First-principles data

| formula | space group | theory | result |
|---|---|---|---|
| AgYBaSe2S | Cmcm | r2SCAN+rVV10 and r2SCAN | Fröhlich coupling constant α for electrons 1.61; electron polaron binding energy 43 meV; m*_pol (electron) 0.83 m_e; Fröhlich α (holes) 1.55; hole-polaron binding energy Eb 41 meV; h⁺ polaron eff. mass 0.71 m_e |
| Ca(HSeO3)2·H2O | P-1 | r²SCAN | Fröhlich coupling constant α for electrons 4.22; electron polaron binding energy 273 meV; Fröhlich α (holes) 8.84; effective LO phonon energy ħω_LO 61 meV |
| SnPdAg2F8 | P-1 | r²SCAN | Fröhlich coupling constant α for electrons 9.71; effective LO phonon energy ħω_LO 31 meV |
| Ag2SrP4O12 | P4/nbm | r²SCAN | Fröhlich coupling constant α for electrons 2.89; electron polaron binding energy 139 meV; m*_pol (electron) 0.90 m_e; effective LO phonon energy ħω_LO 46 meV |
| MgHgSn2P4 | I-4 | r2SCAN+rVV10 and r2SCAN | Fröhlich coupling constant α for electrons 0.152; electron polaron binding energy 4.8 meV; m*_pol (electron) 0.095 m_e; Fröhlich α (holes) 0.368; hole-polaron binding energy Eb 12 meV; effective LO phonon energy ħω_LO 32 meV |
| NaCsS | P4/nmm | r2SCAN+rVV10 and r2SCAN | Fröhlich coupling constant α for electrons 3.09; electron polaron binding energy 84 meV; m*_pol (electron) 1.4 m_e; Fröhlich α (holes) 4.69; hole-polaron binding energy Eb 131 meV; h⁺ polaron eff. mass 6.9 m_e |
| AgZn3InS5 | P1 | r²SCAN | Fröhlich coupling constant α for electrons 0.497; electron polaron binding energy 19 meV; m*_pol (electron) 0.21 m_e; hole-polaron binding energy Eb 47 meV; effective LO phonon energy ħω_LO 38 meV |
| RbBrO3 (rubidium bromate) | R3m | r²SCAN | Fröhlich coupling constant α for electrons 4.44; electron polaron binding energy 127 meV; m*_pol (electron) 2.7 m_e; Fröhlich α (holes) 7.58; effective LO phonon energy ħω_LO 27 meV |
| Pt2La2O5 | P4_2/m | r²SCAN | Fröhlich coupling constant α for electrons 2.18; electron polaron binding energy 88 meV; m*_pol (electron) 1.8 m_e; Fröhlich α (holes) 3.71; hole-polaron binding energy Eb 153 meV; h⁺ polaron eff. mass 8.2 m_e |
| MgHgZn2Se4 | I-42m | r2SCAN+rVV10 and r2SCAN | Fröhlich coupling constant α for electrons 0.562; electron polaron binding energy 13 meV; m*_pol (electron) 0.14 m_e; Fröhlich α (holes) 1.22; hole-polaron binding energy Eb 28 meV; h⁺ polaron eff. mass 0.74 m_e |
| Al2CO | Pna21 | r²SCAN | Fröhlich coupling constant α for electrons 0.739; electron polaron binding energy 68 meV; m*_pol (electron) 0.34 m_e; Fröhlich α (holes) 1.63; hole-polaron binding energy Eb 152 meV; h⁺ polaron eff. mass 1.9 m_e |
| BaReH9 (barium nonahydridorhenate) | P6_3/mmc | r²SCAN | Fröhlich coupling constant α for electrons 5.75; Fröhlich α (holes) 4.68; hole-polaron binding energy Eb 125 meV; h⁺ polaron eff. mass 4.4 m_e; effective LO phonon energy ħω_LO 25 meV |